Computed values

TiPt3Ag2 [Cmmm]
functional: LDA
DOS within ~0.2 eV of EF: 0.423 states/eV per atom

LuCuSi [P63mc]
functional: LDA (VWN)
DOS within ~0.2 eV of EF: 0.231 states/eV per atom

Nb6Ga2C [I4/mmm]
functional: r2SCAN
DOS within ~0.2 eV of EF: 0.639 states/eV per atom

CdTlSbTe [R3m]
functional: SCAN
DOS within ~0.2 eV of EF: 0.050 states/eV per atom

FeB-type zirconium monogermanide, (0 0 1)-oriented surface, 8.1 Å thick film
functional: r2SCAN+SOC
DOS within ~0.2 eV of EF: 0.526 states/eV per atom

LaMnRuP2 [I-4m2], (1 0 0)-oriented surface, 4.0 Å thick film
functional: PBEsol+SOC
DOS within ~0.2 eV of EF: 0.577 states/eV per atom
largest local magnetic moment (spin contribution): 2.007 Bohr magnetons
largest magnitude of the atomic orbital moment μL: 0.020 Bohr magnetons

Hf2GaGe3 [R-3m]
functional: optB88-vdW
DOS within ~0.2 eV of EF: 0.692 states/eV per atom

Hf2RhZn [P4/mmm]
functional: rMGGAC
DOS within ~0.2 eV of EF: 0.564 states/eV per atom
average band velocity magnitude at EF: 4.420 10⁵ m/s